Zr2MoCu (Fm-3m); r2SCAN meta-GGA; states at the Fermi level per eV per atom of its element (Zr 4d): 0.73; states at the Fermi level per eV per atom of its element (Mo 4d): 0.60; states at the Fermi level per eV per atom of its element (Cu 3d): 0.16
La2Pd4Zn3Al (P-4m2); r2SCAN meta-GGA; states at the Fermi level per eV per atom of its element (La 5d): 0.97; states at the Fermi level per eV per atom of its element (La 4f): 0.10; states at the Fermi level per eV per atom of its element (Pd 4d): 0.18; states at the Fermi level per eV per atom of its element (Zn 3d): 0.009; states at the Fermi level per eV per atom of its element (Al 3p): 0.78
Tb2Ni5C3 (P4/mbm); r2SCAN meta-GGA; states at the Fermi level per eV per atom of its element (Tb 5d): 0.19; states at the Fermi level per eV per atom of its element (Ni 3d): 0.31; states at the Fermi level per eV per atom of its element (C 2p): 0.15
Ba4SbBr3 (P2/c); r2SCAN+rVV10; states at the Fermi level per eV per atom of its element (Ba 5d): 0.77; states at the Fermi level per eV per atom of its element (Sb 5s): 0.014; states at the Fermi level per eV per atom of its element (Sb 5p): 0.081; states at the Fermi level per eV per atom of its element (Br 4p): 0.036